Computed values

PET-MAD-S 1.6 (machine-learned potential) predicts that BaCaN₂Pt₂ (P4̄m2) has a minimum optical phonon frequency ω_min at the Γ point (imaginary modes negative) of 58.53 cm-1. DFT-r2SCAN predicts that CuRuSc₆ (I4/mmm) has an electric field gradient V_zz at Ru of -3.51 ×10²¹ V/m², a ruthenium electric field gradient (EFG) asymmetry parameter of 0.00, an absolute value of eQV_zz/h at the ruthenium nucleus of 39.1 MHz, a position of the highest-frequency peak in the ruthenium NQR spectrum of 11.7 MHz, an electric field gradient V_zz at Cu of 0.46 ×10²¹ V/m² and a copper electric field gradient (EFG) asymmetry parameter of 0.00. G₀W₀@r2SCAN predicts that O₁₁Te₄Y₂ (C2/c) (start: r²SCAN) has a G0W0-corrected r2SCAN minimum direct band gap of 5.47 eV and a direct QP gap minus fundamental QP gap (G_0W_0 from r2SCAN) of 0.08 eV. DFT-r2SCAN predicts that Al₂CaPt₃ (P6/mmm) has an elastic constant C11 of 252 GPa, an elastic constant C12 of 74.4 GPa, an elastic constant C13 of 95.2 GPa, an elastic constant C33 of 300 GPa and an elastic constant C44 of 70.4 GPa.